Simulation summary

[r2SCAN] scheelite-type CsRuO4 (I41/a): ΔE_f = -1.2 eV per atom
[r2SCAN+U and HSE06] double perovskite La2MnTiO6: frequency of the strongest IR mode = 355 1/cm, integrated IR intensity (strongest peak) = 1250 km/mol, total infrared intensity = 11953 km/mol, highest polar LO phonon frequency = 666 1/cm
[r2SCAN+rVV10] amorphous Si29B27Al25Ge19 oxide (remark: a learned potential made the glass): ρ = 2.71 g/cm³
[HSE06] Rb2Se3 (rubidium selenide) (Cmc21): calculated minimum direct band gap = 1.67 eV
[r2SCAN + spin-orbit coupling] Li2B2Se5 (C2/c): thermoelectric power of the undoped crystal along its lowest-resistivity direction at 900 K = -636 uV/K
[r2SCAN] YSc2HfP4 (P2/m): density of states at the Fermi energy including spin-orbit interaction = 0.20 per eV per atom, cohesive energy including spin-orbit coupling = 5.62 eV per atom
[r2SCAN] Y2Ir2Ga intermetallic (C2/c): ρλ along the worst axis = 43.9 ×10⁻¹⁶ Ω m²
[r2SCAN] Cu2ZnPbS2Se2 (Fmm2): elastic Debye temperature θ_D = 235.1 K
[HSE06] W4Mo4Cr intermetallic (Fmmm) (remark: doubtful: it includes the strain energy of another functional's geometry): ΔE_f = 0.2 eV per atom
[r2SCAN with HSE06 band edges] NaCl-type potassium hydride, Cu_i center: zero-phonon line (ZPL) for hole capture at q = -1 = 3.42 eV, reorganization energy for hole capture by the q = -1 defect = 1.05 eV, peak emission energy E_em for hole capture at charge -1 (if radiative) = 2.37 eV, emission bandwidth at 300 K for hole capture by a center of charge -1 = 0.73 eV
[r2SCAN] SrPd2PtAs (strontium palladium platinum arsenide) (P4/nmm): mean atoms-in-molecules (AIM) charge on Sr = 1.45 e, mean atoms-in-molecules (AIM) charge on Pd = -0.23 e, mean atoms-in-molecules (AIM) charge on Pt = -0.81 e, mean atoms-in-molecules (AIM) charge on As = -0.17 e
[r2SCAN+rVV10] C4H10Cl2CuN2O4 (C2/c): 2p orbital population per N atom (occupied states) = 3.6, occupied N 2p band centre relative to the VBM = -5.47 eV, 1s orbital population per H atom (occupied states) = 0.5, occupied H 1s band centre relative to the VBM = -6.44 eV, 3d orbital population per Cu atom (occupied states) = 9.3, occupied Cu 3d band centre relative to the VBM = -1.86 eV
[r2SCAN] SrScAu (P4/nmm): Sc–Au nearest-neighbor distance = 2.80 Å, Sr–Au nearest-neighbor distance = 3.38 Å
[r2SCAN+U+rVV10] CdCl2-type nickelous chloride: heat capacity per unit mass at constant volume and 298 K = 0.532 J/(g K)
[r2SCAN] YCuC (yttrium copper carbide) (C2/m): hyperbolic bandwidth = 0.00 eV, interband ε_2 averaged over 800–2500 nm = 24
[r2SCAN] Lu5Y11O24 (P1) (remark: signs depend on the cell's orientation): lattice contribution to the linear electro-optic coefficient r31 = -0.11 pm/V, lattice contribution to the linear electro-optic coefficient r21 = -0.07 pm/V, lattice contribution to the linear electro-optic coefficient r32 = -0.07 pm/V, lattice contribution to the linear electro-optic coefficient r62 = -0.04 pm/V, lattice contribution to the linear electro-optic coefficient r53 = -0.02 pm/V, lattice contribution to the linear electro-optic coefficient r22 = 0.04 pm/V